Calculated properties

crystal & symmetry & system & functional & computed band gap [eV] & measured \\
\hline
Na$_{4}$Cr$_{3}$UO$_{14}$ & P$\bar{1}$ & - & r2SCAN+rVV10 & 2.48 & - \\
Cs$_{2}$OsO$_{2}$F$_{4}$ & C2/m & - & hybrid DFT (HSE06) & 3.18 & - \\
La$_{2}$InTe & P4/mmm & - & hybrid DFT (HSE06) & 0.00 & - \\
Pd$_{8}$CuAg & P4/m & - & hybrid DFT (HSE06) & 0.00 & - \\
InGaSn & I4mm & - & hybrid DFT (HSE06) & 0.00 & - \\
chalcopyrite ZnGeAs2 & I-42d & +3.6% biaxial strain in the (110) plane, other dimensions held & GW (G₀W₀@HSE06) & 0.71 & unstrained ZnGeAs2 (I-42d): band gap 1.16 eV (thermal gap, extrapolated to 0 K, conductivity) \\
barium orthosilicate & Fddd & constrained to the Sr$_{2}$SiO$_{4}$ lattice & hybrid DFT (HSE06) & 6.08 & - \\
strontium dithionate & R3 & - & hybrid DFT (HSE06) & 6.93 & - \\